DFT results

VTi2Hf2Se10 in C2/m, 2D sheet, N = 2 layers
functional: rVV10
net magnetization: 0.09 μB per atom

Am3Cs2O6 in C2/m
functional: DFT-r2SCAN
net magnetization: 1.55 μB per atom

Pt10WMn in C2/m
functional: vdW-DF-cx
remark: not the ground state
net magnetization: 0.37 μB per atom

Al3CuTi2 in R-3m, +2.25% (11-20) biaxial strain
functional: DFT-PBEsol
net magnetization: 0.08 μB per atom

Zn2Au4Zr3 in C2/m
functional: DFT-r2SCAN
net magnetization: 0.00 μB per atom

TbNaO2 in C2/m, ordered, space group P2/m, 50% unlike pairs
functional: DFT-r2SCAN
net magnetization: 1.50 μB per atom

SnZr3O in Cmcm
functional: DFT-r2SCAN
net magnetization: 0.00 μB per atom

Al3Os2Mn in Cmmm
functional: DFT (LDA)
net magnetization: 0.00 μB per atom